Calculated properties

Task: estimate the r2SCAN+rVV10 result for C20H12CuN2O4 in C2/c.
Answer: average QTAIM atomic volume of N 12.3 Å^3, average QTAIM atomic volume of H 6.0 Å^3, average QTAIM atomic volume of Cu 11.0 Å^3, average QTAIM atomic volume of C 10.1 Å^3 and average QTAIM atomic volume of O 16.8 Å^3